Calculated properties

compound & space group & theory & density of states within about 0.2 eV of the Fermi energy [states/eV per atom] \\
\hline
Al3 Ru1 & Pm3̄n, #223 & DFT (LDA) & 0.357 \\